Within r²SCAN+rVV10, Na4PoSe (P4/mmm) is found to have a mean electron mass of 0.22 m_e.
delta1-ZnLiPO4 was studied in r2SCAN, where its mean electron mass equals 0.54 m_e.
Within r²SCAN+D3(BJ), ZnS2C2O6F6 (R-3) is found to have a mean electron mass of 1.46 m_e.
Within r²SCAN+rVV10, C10H12MnO4P (P-1) is found to have a mean electron mass of 14.00 m_e.
Within r2SCAN, LuYLa2O4Te2 (Amm2) is found to have a mean electron mass of 3.66 m_e.
Al2AgCuO4 (P-3m1) (SL with (m, n) = (2, 2)) was studied in WC, where its mean electron mass equals 1.00 m_e.
TiCdN2 (I-42d) (at the lattice parameters of ZnTiN2) was studied in HSE06, where its mean electron mass equals 0.47 m_e.
Within r2SCAN, PmF3 (I4/mmm) is found to have a mean electron mass of 0.56 m_e.
Within r²SCAN+rVV10, TiLi2Na2Se4 (I-42m) is found to have a mean electron mass of 2.70 m_e.
Within r2SCAN, Sn2ZrHfS8 (I-4m2) (remark: doubtful) is found to have a mean electron mass of 0.18 m_e.
Within r²SCAN+U, pseudobrookite-type Ti2CoO5 is found to have a mean electron mass of 3.00 m_e.
Within r²SCAN+rVV10, Pb4BaS5 (Immm) is found to have a mean electron mass of 0.48 m_e.
NbCrBiO6 (Cmm2) was studied in r²SCAN+U, where its mean electron mass equals 0.91 m_e.
Ta3N5 (Cmcm) (+1.5% uniaxial strain along [001]) was studied in PBEsol, where its mean electron mass equals 0.38 m_e.
Nb13CuO33 (C2/m) was studied in r2SCAN, where its mean electron mass equals 0.93 m_e.
Pb2TlCl5 (P2_1/c) was studied in r²SCAN+rVV10, where its mean electron mass equals 0.84 m_e.
La3NTe3 (C2/m) was studied in r²SCAN+rVV10, where its mean electron mass equals 0.74 m_e.
gamma-SeO2 (Pmc2_1) was studied in r²SCAN+rVV10, where its mean electron mass equals 1.00 m_e.
Li4CrRhO6 (P1) was studied in r²SCAN+U, where its mean electron mass equals 9.50 m_e.
Within HSE06+D3(BJ), C6H12S2 (P-1) (remark: doubtful) is found to have a mean electron mass of 3.35 m_e.
Within r2SCAN, CuSr2F6 (I4/mmm) is found to have a mean electron mass of 5.80 m_e.
Within PBEsol, GeHfO3 (R3m) is found to have a mean electron mass of 0.62 m_e.
C2H9N4O4PS (P-1) was studied in r²SCAN+rVV10, where its mean electron mass equals 5.10 m_e.
La2CaSe4 (P2/m) was studied in r²SCAN+rVV10, where its mean electron mass equals 0.51 m_e.
Within PBEsol, AlLuZnTe4 (I-4) is found to have a mean electron mass of 0.41 m_e.
AgYCaSe3 (Cmcm) was studied in r2SCAN, where its mean electron mass equals 0.81 m_e.
Within r²SCAN+U+rVV10, VCrKBr6 (P-31c) is found to have a mean electron mass of 14.00 m_e.
Within r2SCAN, K2Mg(NH2)4 (P21/c) is found to have a mean electron mass of 0.47 m_e.
Within r²SCAN+rVV10, C12H14I2N2O8 (P-1) is found to have a mean electron mass of 3.80 m_e.
MnAuCsTe2 (Cmme) was studied in r2SCAN (remark: not the ground state; doubtful), where its mean electron mass equals 0.89 m_e.
TlFeCr2O8 (C2/m) was studied in r²SCAN+U, where its mean electron mass equals 3.10 m_e.